First-principles data

potassium lutetium hafnium selenide KLuHfSe4 [P2/m] / DFT-r2SCAN / formation energy -1.81 eV per atom
calcium tungsten molybdenum oxide CaWMoO7 [P1] / DFT-r2SCAN / computed band gap 3.38 eV
bismuth selenide Bi2Se3, sheet, two layers, parallel, Se over a deeper Se / PET-OMat-S+D3(BJ) (machine-learned potential) / binding energy of the two layers 0.350 J/m²
rubidium calcium beryllium fluoride Rb2CaBeF6 [Fm-3m] / r2SCAN+rVV10 / volume 13.3 Å³ per atom
intermetallic NiBe4Al [F-43m], point defect H_{i} / BEEF-vdW / binding energy of one added H atom -1.53 eV / volume that one added H atom takes up 4.2 Å³ / change of the cell's net moment with one H atom added 0.00 μB
CaAgVO4 [Cmcm] / DFT-r2SCAN / electron effective mass 1.58 electron masses
intermetallic CoAl5 [P2/m] / DFT-PBEsol / lowest optical phonon at the zone centre (negative if imaginary) 106.2 cm⁻¹ / electron-phonon coupling constant λ 0.300 / electrons' mean free path at 300 K 13.70 nm
indium aluminum gallium oxide In2AlGaO6 [R3] / DFT-PBE / lattice constant a 5.265 Å / lattice constant c 13.80 Å